Simulation summary

* LaYCu₂O₂Se₂ (space group P4mm, No. 99): r2SCAN with spin–orbit coupling undoped Seebeck coefficient with scattering by density of states (900 K) -900 μV/K
* Ag3Bi3TiS8 (space group R-3m): r2SCAN with spin–orbit coupling (remark: The undoped crystal's own electrons and holes change the coefficient by 10 μV/K or more up to 10¹⁸ per cm³ at 600 K and up to 10¹⁹ at 900 K, and the second set's often at heavier doping and lower temperature too. Those values hang on the gap, and on giving electrons and holes the same relaxation time. r2SCAN usually makes a gap too narrow. HSE06 gives these bands a gap of 0.89 eV) undoped Seebeck coefficient with scattering by density of states (300 K) 895 μV/K, undoped Seebeck coefficient with scattering by density of states (600 K) 440 μV/K, undoped Seebeck coefficient with scattering by density of states (900 K) 294 μV/K
* Hf₂Pt₂GaSb (space group I4̄2d, No. 122): HSE06 with spin–orbit coupling undoped Seebeck coefficient with scattering by density of states (900 K) 22 μV/K
* Y₃AlC₃ (space group Pmma, No. 51): r2SCAN with spin–orbit coupling (remark: The undoped crystal's own electrons and holes change the coefficient by 10 μV/K or more up to 10²¹ per cm³ at 300 K, up to 10²¹ at 600 K and up to 10²¹ at 900 K, and the second set's often at heavier doping and lower temperature too. Those values, of which some even have their sign reversed, hang on the overlap, and on giving electrons and holes the same relaxation time. r2SCAN can close a real gap. HSE06 gives these bands no gap) undoped Seebeck coefficient with scattering by density of states (300 K) -3 μV/K, undoped Seebeck coefficient with scattering by density of states (600 K) -5 μV/K, undoped Seebeck coefficient with scattering by density of states (900 K) -6 μV/K
* CdAs2 (space group I4122): r2SCAN with spin–orbit coupling (remark: The undoped crystal's own electrons and holes change the coefficient by 10 μV/K or more up to 10¹⁸ per cm³ at 600 K and up to 10¹⁹ at 900 K, and the second set's often at heavier doping and lower temperature too. Those values, of which some even have their sign reversed, hang on the gap, and on giving electrons and holes the same relaxation time. r2SCAN usually makes a gap too narrow. HSE06 gives these bands a gap of 0.93 eV) undoped Seebeck coefficient with scattering by density of states (300 K) -637 μV/K, undoped Seebeck coefficient with scattering by density of states (600 K) -506 μV/K, undoped Seebeck coefficient with scattering by density of states (900 K) -377 μV/K
* HoAgTe₂ (space group P4̄2₁m, No. 113): HSE06 hybrid DFT undoped Seebeck coefficient with scattering by density of states (900 K) 499 μV/K
* IrSbSe₄ (space group C2/m, No. 12): r2SCAN with spin–orbit coupling (remark: The undoped crystal's own electrons and holes change the coefficient by 10 μV/K or more up to 10¹⁸ per cm³ at 600 K and up to 10¹⁹ at 900 K, and the second set's often at heavier doping and lower temperature too. Those values hang on the gap, and on giving electrons and holes the same relaxation time. r2SCAN usually makes a gap too narrow. HSE06 gives these bands a gap of 0.95 eV) undoped Seebeck coefficient with scattering by density of states (600 K) 268 μV/K, undoped Seebeck coefficient with scattering by density of states (900 K) 197 μV/K
* 1T-PtS₂: r2SCAN with spin–orbit coupling (remark: The undoped crystal's own electrons and holes change the coefficient by 10 μV/K or more up to 10¹⁸ per cm³ at 600 K and up to 10¹⁹ at 900 K, and the second set's often at heavier doping and lower temperature too. Those values, of which some even have their sign reversed, hang on the gap, and on giving electrons and holes the same relaxation time. r2SCAN usually makes a gap too narrow. HSE06 gives these bands a gap of 1.30 eV) undoped Seebeck coefficient with scattering by density of states (600 K) -428 μV/K, undoped Seebeck coefficient with scattering by density of states (900 K) -190 μV/K